First-principles data

HSE06 predicts that CaCu5-type LaNi5 (space group P6/mmm) has a net moment per formula unit of 2.56 μB. rVV10 predicts that hexagonal MoVS2Se2 (space group P-6m2) has a total spin moment of 0.80 μB per formula unit. r2SCAN gives orthorhombic V4NiZnB4 (space group Pmm2) a net moment per formula unit of 0.00 μB. r2SCAN+U+rVV10 gives rhombohedral manganese tribromide (space group R-3c) a total magnetic moment per formula unit of 4.0 μB. r2SCAN predicts that Mn4Co3Al (space group Im-3m) has a magnetic moment per formula unit of 16.20 μB. MS2 predicts that FeCoPtPd (space group Pmmm) (remark: another spin order may be lower) has a total magnetic moment of 5.8 μB/formula unit. PBE+D2 gives MnCl2 (space group Fm-3m) (remark: not the ground state) a magnetic moment of 5.00 μB per formula unit. r2SCAN predicts that Ti2V4C5 (space group R-3m) has a total magnetic moment of 0.00 μB per formula unit. LDA predicts that L12 Fe3Pt (space group Pm-3m) has a net magnetic moment of 8.09 μB per formula unit. r2SCAN predicts that tetragonal FeNi5Zn4 (space group P4/mmm) has a total magnetic moment per formula unit of 4.06 μB. HSEsol predicts that P-gold(I) bromide has a total spin moment of 0.00 μB/formula unit. r2SCAN+rVV10 predicts that tetragonal Tl5AuI4 (space group P4/m) has a total magnetic moment of 0.00 μB/formula unit. r2SCAN predicts that triclinic Hf5Mo3O19 (space group P-1) has a magnetic moment per formula unit of 0.00 μB. r2SCAN predicts that β-chromium arsenate has a magnetic moment per formula unit of 0.00 μB. r2SCAN+rVV10 gives monoclinic NiAl31Bi16P16 (space group C2) (remark: the magnetic order is undecided) a net magnetic moment of 1.04 μB/formula unit. r2SCAN gives orthorhombic Gd3Ni5Al19 (space group Cmcm) a net magnetic moment of 0.00 μB/formula unit. LDA predicts that RhCu (space group P-6m2) has a net magnetic moment of 0.16 μB per formula unit. HSE06 predicts that monoclinic Fe2Co5 (space group C2/m) has a magnetic moment per formula unit of 15.03 μB. r2SCAN+rVV10 gives cubic LuNi4Cd (space group F-43m) a magnetic moment per formula unit of 0.00 μB. PBEsol predicts that cubic Np3Se4 (space group I-43d) has a net magnetic moment of 12.99 μB per formula unit. r2SCAN+U gives triclinic AgCrVO4 (space group P-1) a net magnetic moment of 0.00 μB per formula unit. PBEsol predicts that rhombohedral Ni4As3Se2 (space group R3m) has a magnetic moment per formula unit of 0.00 μB. r2SCAN+rVV10 gives La3SbP (space group Pnma) a total spin moment of 0.92 μB/formula unit. r2SCAN+rVV10 predicts that hexagonal NiAg2Sn3 (space group P63/mmc) has a net moment per formula unit of 0.00 μB.